DFT results

r2SCAN gives GdRuO4 (C2/c, monoclinic) (at 600 kelvin) a median mean free path of heat-carrying phonons of 20 nm, a median group velocity vg of the heat carriers of 2.9 km s⁻¹ and a thermal-conductivity-weighted median phonon lifetime of 6.0 ps.

r2SCAN gives olivine-type sodium tetrafluoroberyllate (at 300 kelvin) a median mean free path of heat-carrying phonons of 10 nm, a median group velocity vg of the heat carriers of 2.7 km s⁻¹ and a thermal-conductivity-weighted median phonon lifetime of 3.5 ps.